First-principles data

crystal	space group	system	theory	harmonic heat capacity CV at 298 K (r2SCAN) [J/(mol K)]
TaNi5Te2	I4/mmm	-	r²SCAN+rVV10, harmonic, at constant volume	186.4
Pt4HgZn3	P4/mmm	-	r²SCAN, harmonic, at constant volume	192.8
TlPbZrTaO6	Aem2	element: Zr	r²SCAN, harmonic, at constant volume	208
DyHgGa	P63mc	-	r²SCAN, harmonic, at constant volume	72.9